ZrLu3 in No. 139; PBE; unit-cell volume 216.2 Å³; number of atoms in the cell 8; volume per atom 27.03 Å³
KRb3Se2 in No. 115; HSE06; unit-cell volume 254.3 Å³; number of formula units Z 1
BiCa2I in No. 74; MACE-MPA-0 (machine-learned potential); unit-cell volume (32 atoms) 1143 Å³
AgCuTa in No. 129; PBEsol; unit-cell volume 91.87 Å³; number of formula units Z 2
HfOSe in No. 198; r2SCAN+rVV10; unit-cell volume (12 atoms) 193.7 Å³
CuAgCo2 in No. 160; PBEsol; unit-cell volume (hexagonal axes) 148.1 Å³; number of atoms in the cell 12
AlScN2 in No. 129; PET-OMat-S (machine-learned potential); unit-cell volume 81.28 Å³; number of formula units Z 2; volume per atom 10.16 Å³
ZrTiN2 in Pmmn; r2SCAN+D3(BJ); unit-cell volume 85.68 Å³; number of atoms in the cell 8
MgLi3 in No. 225; LDA; unit-cell volume (16 atoms) 303.2 Å³
LiLa2TaO6 in P21/c; HSE06; unit-cell volume 259.0 Å³; number of atoms in the cell 20
Ag6Cu in Immm; PBEsol; unit-cell volume 223.3 Å³; number of atoms in the cell 14
Pt3ZrB in No. 221; LDA; unit-cell volume (Z = 1) 74.77 Å³; volume per atom 14.95 Å³
Hg2ZnSnS4 in No. 111; N12; unit-cell volume 204.1 Å³; number of atoms in the cell 8
CsPbBr3 (cesium lead bromide) in No. 167; r2SCAN+rVV10; unit-cell volume (hexagonal axes, 30 atoms) 1191 Å³; volume per atom 39.72 Å³
TaN in P-62m; r2SCAN+rVV10; unit-cell volume 67.74 Å³; number of atoms in the cell 6; volume per atom 11.29 Å³
In4PtPdZr2 in No. 123; PBEsol; unit-cell volume 154.1 Å³; number of atoms in the cell 8